orthorhombic CrY3S6 [No. 58] was studied in r2SCAN, where its phonon entropy S_ph(50 K) equals 16 J/(mol K), its phonon entropy S_ph(100 K) equals 72 J/(mol K), its phonon entropy S_ph(200 K) equals 187 J/(mol K), its phonon entropy S_ph(298 K) equals 274 J/(mol K), its phonon entropy S_ph(600 K) equals 439 J/(mol K) and its phonon entropy S_ph(1000 K) equals 564 J/(mol K).
Within r2SCAN+rVV10, SrZnSb [C2/m] is found to have a phonon entropy S_ph(50 K) of 18.9 J/(mol K), a phonon entropy S_ph(100 K) of 52.5 J/(mol K), a phonon entropy S_ph(200 K) of 98.4 J/(mol K), a phonon entropy S_ph(298 K) of 126.9 J/(mol K), a phonon entropy S_ph(600 K) of 178.5 J/(mol K) and a phonon entropy S_ph(1000 K) of 216.6 J/(mol K).
Within r2SCAN, triclinic Ti2CrNa2Se6 [No. 2] is found to have a phonon entropy S_ph(50 K) of 38 J/(mol K), a phonon entropy S_ph(100 K) of 130 J/(mol K), a phonon entropy S_ph(200 K) of 279 J/(mol K), a phonon entropy S_ph(298 K) of 381 J/(mol K), a phonon entropy S_ph(600 K) of 566 J/(mol K) and a phonon entropy S_ph(1000 K) of 705 J/(mol K).
Within r2SCAN, tetragonal Pt3CaP [No. 129] is found to have a phonon entropy S_ph(50 K) of 31.0 J/(mol K), a phonon entropy S_ph(100 K) of 78.0 J/(mol K), a phonon entropy S_ph(200 K) of 146.0 J/(mol K), a phonon entropy S_ph(298 K) of 191.0 J/(mol K), a phonon entropy S_ph(600 K) of 275.0 J/(mol K) and a phonon entropy S_ph(1000 K) of 338.0 J/(mol K).